Computed values

Within r²SCAN + SOC, holes in KHgAs (space group P6₃/mmc) (remark: The undoped crystal's own electrons and holes change the coefficient by 10 μV/K or more up to 10²⁰ per cm³ at 300 K, up to 10²⁰ at 600 K and up to 10²⁰ at 900 K, and the second set's often at heavier doping and lower temperature too. Those values, of which some even have their sign reversed, hang on the gap, and on giving electrons and holes the same relaxation time. r2SCAN usually makes a gap too narrow) is found to have a highest power factor normalised by the relaxation time at 300 K of 9.7 ×10¹⁰ W/(m K² s), a highest power factor normalised by the relaxation time at 600 K of 20 ×10¹⁰ W/(m K² s) and a highest power factor normalised by the relaxation time at 900 K of 29 ×10¹⁰ W/(m K² s).
WNbC₂ (space group Pmm2) (in the WMoC₂ lattice) was studied in WC, where its D(E) averaged from about 0.2 eV below to about 0.2 eV above E_F equals 0.586 states/eV per atom and its average Fermi velocity equals 3.901 10⁵ m/s.
Be₃PoTe₂ (space group Cmc2₁) was studied in r²SCAN+rVV10, where its κ_L along the highest-κ direction at 300 K (r2SCAN, BTE) equals 30.52 W m-1 K-1.
Within r²SCAN+rVV10 with HSE06 band edges, tin on the antimony site (Sn_Sb) in GaSb (at the defect's most favorable μ limit) is found to have a defect formation energy ΔH_D,q (q = 0, E_F = E_V) of 0.49 eV and a defect formation energy ΔH_D,q (q = -1, E_F = E_V) of 0.51 eV.